Computed values

| Formula | Symmetry | Functional | DOS effective mass m_d* of the conduction band [mₑ] | Conduction band effective density of states N_c at room temperature [cm⁻³] | Energy separation between the two lowest conduction bands [eV] | Hole mass [mₑ] | Valence-band density-of-states effective mass [mₑ] | Effective density of states in the valence band at room temperature [cm⁻³] |
|---|---|---|---|---|---|---|---|---|
| Tl₂BaCeSe₄ | No. 10 | r²SCAN+rVV10 | 12 | 1e+21 | 0.01 | 0.71 | 0.78 | 1.7e+19 |
| SrBiO₂Br | No. 63 | r2SCAN | 1.1 | 2.7e+19 | 0.54 | 2.5 | 5.9 | 3.6e+20 |